Q: What does r2SCAN give for Ca5(BO3)3F (Cm, No. 8)?
A: The C44 is 17.7 GPa, the C55 is 38.7 GPa, the C66 is 52.0 GPa, the C15 is 2.8 GPa, the C25 is -2.0 GPa and the C35 is 4.1 GPa.

Task: estimate the HSE06 with spin–orbit coupling result for mobile holes (h⁺) in RbAu(SO4)2 (P-1, No. 2).
Answer: S (600 K, doping 1e+18 cm⁻³) 732 μV/K, S (600 K, doping 1e+19 cm⁻³) 534 μV/K, S (600 K, doping 1e+20 cm⁻³) 336 μV/K and S (600 K, doping 1e+21 cm⁻³) 147 μV/K

Task: estimate the HSE06 result for the Ag_{i} defect in amorphous Al25Hf12.5O62.5 (mean of the individual site values) (remark: this method missed its lab check; a learned potential made the glass; often inside a band).
Answer: vertical transition level (+2 → +3) relative to the valence band maximum -0.67 eV, EC − Et, vertical transition +2 → +3 6.45 eV, vertical transition level (+1 → +2) relative to the valence band maximum -0.20 eV and EC − Et, vertical transition +1 → +2 5.98 eV

Task: estimate the PBEsol result for half-Heusler YPdSb (F-43m, No. 216).
Answer: average volume per atom 23.0 Å³ per atom

Task: estimate the WC result for the (10-10) surface of MgLaAg2 (P63/mmc) (8.3 Å film).
Answer: E_vac − EF 2.75 eV

Task: estimate the r2SCAN result for Rh2SbTe (P-6m2, No. 187).
Answer: main component Vzz of the EFG tensor at Te 4.53 ×10²¹ V/m² and tellurium electric field gradient (EFG) asymmetry parameter 0.00

Q: What does r2SCAN give for Sc4Ir2Cu3 (P-3m1)?
A: The R at λ = 450 nm is 43 %, the R at λ = 550 nm is 49 %, the R at λ = 633 nm is 56 % and the R at λ = 650 nm is 56 %.

Q: What does r2SCAN+U+rVV10 shifted to the HSE06 gap give for RbTlWCl6 (P-31c)?
A: The static refractive index n(0) is 1.93, the high-frequency dielectric constant ε∞ is 3.72, the refractive index at 589 nm is 2.03, the double refraction at long wavelengths is 0.044, the refractive-index anisotropy at 589 nm is 0.021 and the threshold energy for direct absorption of 1 per micrometer is 2.49 eV.